DFT results

Compound & Symmetry & Method & Result \\
\hline
IrIBr₆ & C2/m, monoclinic & r2SCAN+rVV10 & average Bader charge of Ir 0.80 e; average Bader charge of I 0.33 e; average Bader charge of Br -0.19 e \\
Fe2Ni & Pnma & r2SCAN & average Bader charge of Fe 0.20 e; average Bader charge of Ni -0.39 e \\
MgTiWP₃O₁₂ & Cc, monoclinic & r2SCAN+U & average Bader charge of Mg 1.80 e; average Bader charge of Ti 2.16 e; average Bader charge of W 2.64 e; average Bader charge of P 3.91 e; average Bader charge of O -1.53 e \\
Ca6Ag2Al & Fmmm & r2SCAN & average Bader charge of Ca 1.17 e; average Bader charge of Ag -2.36 e; average Bader charge of Al -2.26 e \\
NiZrTeO6 & P-31c & r2SCAN+U & average Bader charge of Ni 1.44 e; average Bader charge of Zr 2.69 e; average Bader charge of Te 3.41 e; average Bader charge of O -1.26 e \\
PtLaF₇ & P2₁/c, monoclinic & r2SCAN & average Bader charge of La 2.44 e; average Bader charge of Pt 2.10 e; average Bader charge of F -0.65 e \\
In₃Si₂₃ & Pm3̄n, cubic & r2SCAN & average Bader charge of In 0.48 e; average Bader charge of Si -0.06 e \\
NaMoO₅P & C2/c, monoclinic & r2SCAN+U & average Bader charge of Na 0.90 e; average Bader charge of Mo 2.42 e; average Bader charge of P 3.88 e; average Bader charge of O -1.44 e \\